Calculated properties

We ran HSE06 + SOC on electrons in LaGaTeO6 (P-31c) and found that its Seebeck coefficient at 600 K and a carrier concentration of 1e+18 cm⁻³ is -504 uV/K, its Seebeck coefficient at 600 K and a carrier concentration of 1e+19 cm⁻³ is -308 uV/K, its Seebeck coefficient at 600 K and a carrier concentration of 1e+20 cm⁻³ is -136 uV/K and its Seebeck coefficient at 600 K and a carrier concentration of 1e+21 cm⁻³ is -35 uV/K.

We ran r2SCAN + SOC on electrons in the conduction band of triclinic InPSeS3 (P1) and found that its Seebeck coefficient at 600 K and a carrier concentration of 1e+18 cm⁻³ is -646 uV/K, its Seebeck coefficient at 600 K and a carrier concentration of 1e+19 cm⁻³ is -449 uV/K, its Seebeck coefficient at 600 K and a carrier concentration of 1e+20 cm⁻³ is -260 uV/K and its Seebeck coefficient at 600 K and a carrier concentration of 1e+21 cm⁻³ is -112 uV/K.

We ran HSE06 + SOC on hole-type charge carriers in tetragonal Ag4TiSe4 (I-42m) and found that its Seebeck coefficient at 600 K and a carrier concentration of 1e+18 cm⁻³ is 680 uV/K, its Seebeck coefficient at 600 K and a carrier concentration of 1e+19 cm⁻³ is 482 uV/K, its Seebeck coefficient at 600 K and a carrier concentration of 1e+20 cm⁻³ is 287 uV/K and its Seebeck coefficient at 600 K and a carrier concentration of 1e+21 cm⁻³ is 120 uV/K.

We ran r2SCAN + SOC on electrons in the conduction band of monoclinic Ag2HgSiTe2Se2 (C2) (remark: The undoped crystal's own electrons and holes change the coefficient by 10 μV/K or more up to 10¹⁹ per cm³ at 900 K, and the second set's often at heavier doping and lower temperature too. Those values hang on the gap, and on giving electrons and holes the same relaxation time. r2SCAN usually makes a gap too narrow. HSE06 gives these bands a gap of 0.88 eV) and found that its Seebeck coefficient at 600 K and a carrier concentration of 1e+18 cm⁻³ is -367 uV/K, its Seebeck coefficient at 600 K and a carrier concentration of 1e+19 cm⁻³ is -212 uV/K and its Seebeck coefficient at 600 K and a carrier concentration of 1e+20 cm⁻³ is -125 uV/K.

When hole-type charge carriers in tetragonal Ca4BiSbS (I4mm) is calculated with r2SCAN + SOC (remark: The undoped crystal's own electrons and holes change the coefficient by 10 μV/K or more up to 10¹⁸ per cm³ at 900 K, and the second set's often at heavier doping and lower temperature too. Those values hang on the gap, and on giving electrons and holes the same relaxation time. r2SCAN usually makes a gap too narrow), the Seebeck coefficient at 600 K and a carrier concentration of 1e+18 cm⁻³ is 467 uV/K, the Seebeck coefficient at 600 K and a carrier concentration of 1e+19 cm⁻³ is 277 uV/K, the Seebeck coefficient at 600 K and a carrier concentration of 1e+20 cm⁻³ is 130 uV/K and the Seebeck coefficient at 600 K and a carrier concentration of 1e+21 cm⁻³ is 39 uV/K.

When hole-type charge carriers in orthorhombic Y2SeS2 (Immm) is calculated with HSE06 + SOC, the Seebeck coefficient at 600 K and a carrier concentration of 1e+18 cm⁻³ is 658 uV/K, the Seebeck coefficient at 600 K and a carrier concentration of 1e+19 cm⁻³ is 460 uV/K, the Seebeck coefficient at 600 K and a carrier concentration of 1e+20 cm⁻³ is 268 uV/K and the Seebeck coefficient at 600 K and a carrier concentration of 1e+21 cm⁻³ is 114 uV/K.

We ran r2SCAN + SOC on electrons in the conduction band of orthorhombic AgAlTeSe (I2_12_12_1) and found that its Seebeck coefficient at 600 K and a carrier concentration of 1e+18 cm⁻³ is -359 uV/K, its Seebeck coefficient at 600 K and a carrier concentration of 1e+19 cm⁻³ is -176 uV/K and its Seebeck coefficient at 600 K and a carrier concentration of 1e+20 cm⁻³ is -57 uV/K.

We ran r2SCAN + SOC on hole-type charge carriers in tetragonal Na2PdH4 (I4/mmm) and found that its Seebeck coefficient at 600 K and a carrier concentration of 1e+18 cm⁻³ is 752 uV/K, its Seebeck coefficient at 600 K and a carrier concentration of 1e+19 cm⁻³ is 554 uV/K, its Seebeck coefficient at 600 K and a carrier concentration of 1e+20 cm⁻³ is 356 uV/K and its Seebeck coefficient at 600 K and a carrier concentration of 1e+21 cm⁻³ is 167 uV/K.

We ran HSE06 + SOC on electrons in the conduction band of monoclinic RbGeCl3 (P2_1/m) and found that its Seebeck coefficient at 600 K and a carrier concentration of 1e+18 cm⁻³ is -732 uV/K, its Seebeck coefficient at 600 K and a carrier concentration of 1e+19 cm⁻³ is -534 uV/K, its Seebeck coefficient at 600 K and a carrier concentration of 1e+20 cm⁻³ is -341 uV/K and its Seebeck coefficient at 600 K and a carrier concentration of 1e+21 cm⁻³ is -175 uV/K.

When electrons in the conduction band of tetragonal Zr2FePtSb2 (I-42d) is calculated with r2SCAN + SOC (remark: The undoped crystal's own electrons and holes change the coefficient by 10 μV/K or more up to 10¹⁸ per cm³ at 900 K, and the second set's often at heavier doping and lower temperature too. Those values hang on the gap, and on giving electrons and holes the same relaxation time. HSE06 gives these bands a gap of 1.54 eV), the Seebeck coefficient at 600 K and a carrier concentration of 1e+18 cm⁻³ is -775 uV/K, the Seebeck coefficient at 600 K and a carrier concentration of 1e+19 cm⁻³ is -577 uV/K, the Seebeck coefficient at 600 K and a carrier concentration of 1e+20 cm⁻³ is -380 uV/K and the Seebeck coefficient at 600 K and a carrier concentration of 1e+21 cm⁻³ is -194 uV/K.

When hole-type charge carriers in tetragonal Bi3O2Se3 (I4/mmm) is calculated with r2SCAN + SOC (remark: The undoped crystal's own electrons and holes change the coefficient by 10 μV/K or more up to 10¹⁹ per cm³ at 300 K, up to 10²⁰ at 600 K and up to 10²⁰ at 900 K, and the second set's often at heavier doping and lower temperature too. Those values, of which some even have their sign reversed, hang on the gap, and on giving electrons and holes the same relaxation time. r2SCAN usually makes a gap too narrow), the Seebeck coefficient at 600 K and a carrier concentration of 1e+18 cm⁻³ is -141 uV/K, the Seebeck coefficient at 600 K and a carrier concentration of 1e+19 cm⁻³ is -121 uV/K, the Seebeck coefficient at 600 K and a carrier concentration of 1e+20 cm⁻³ is 145 uV/K and the Seebeck coefficient at 600 K and a carrier concentration of 1e+21 cm⁻³ is 111 uV/K.

We ran r2SCAN + SOC on electrons in Ba2CaSi4B2O14 (I-42m) and found that its Seebeck coefficient at 600 K and a carrier concentration of 1e+18 cm⁻³ is -507 uV/K, its Seebeck coefficient at 600 K and a carrier concentration of 1e+19 cm⁻³ is -311 uV/K and its Seebeck coefficient at 600 K and a carrier concentration of 1e+20 cm⁻³ is -134 uV/K.